Computed values

[r2SCAN] TaSrSbO₆ (space group P3̄1c, #163): electric field gradient (EFG) Vzz at strontium nuclei = -1.72 ×10²¹ V/m², Sr quadrupolar asymmetry parameter ηQ = 0.00, Sr quadrupolar coupling magnitude = 12.7 MHz, Sr NQR frequency ν_NQR (highest line) = 2.11 MHz, electric field gradient (EFG) Vzz at tantalum nuclei = 11.2 ×10²¹ V/m², Ta quadrupolar asymmetry parameter ηQ = 0.00
[r2SCAN] NaPbO(AsO4) (space group C2/c): electric field gradient (EFG) Vzz at sodium nuclei = 1.43 ×10²¹ V/m², Na quadrupolar asymmetry parameter ηQ = 0.98, Na quadrupolar coupling magnitude = 3.59 MHz, Na NQR frequency ν_NQR (highest line) = 2.06 MHz, electric field gradient (EFG) Vzz at lead nuclei = -42.5 ×10²¹ V/m², Pb quadrupolar asymmetry parameter ηQ = 0.12